Computed values

monoclinic Ca2YMgS4 (P2/m) was studied in r2SCAN meta-GGA, where its optical absorption per unit volume of a small spherical particle in water between 400 and 700 nm equals 4.1 μm²/μm³ and its optical absorption per unit volume of a small spherical particle in water between 700 and 1350 nm equals 29 μm²/μm³.

orthorhombic HfNb2Si (Cmcm) was studied in r2SCAN meta-GGA, where its optical absorption per unit volume of a small spherical particle in water between 400 and 700 nm equals 13 μm²/μm³ and its optical absorption per unit volume of a small spherical particle in water between 700 and 1350 nm equals 4.4 μm²/μm³.

trigonal CuNb2Se4 (P3m1) was studied in r2SCAN+rVV10, where its optical absorption per unit volume of a small spherical particle in water between 400 and 700 nm equals 8.0 μm²/μm³ and its optical absorption per unit volume of a small spherical particle in water between 700 and 1350 nm equals 1.8 μm²/μm³.

Within r2SCAN meta-GGA, tetragonal Hf2Pt2Sn (P4/mbm) is found to have an optical absorption per unit volume of a small spherical particle in water between 400 and 700 nm of 13 μm²/μm³ and an optical absorption per unit volume of a small spherical particle in water between 700 and 1350 nm of 3.7 μm²/μm³.